Within PBEsol+DMFT at 600 K with a fixed double counting, the cobalt nickel hydride Co₉NiH₂ [P4/m] (double counting: fixed, kelvin: 600) is found to have a DMFT magnetic-ion character of the band-edge states (lesser of the two edge values, 0 if there is no gap or a broad band defines it) of 0.0 %.
quartz (SiO₂) [P3₁21] (+0.5% biaxial strain in the (0001) plane) was studied in PET-OMat-S+D3(BJ) (machine-learned potential), where its strain energy per atom equals 0.179 meV/atom and its average in-plane normal stress (+ tensile, − compressive) equals 0.451 GPa.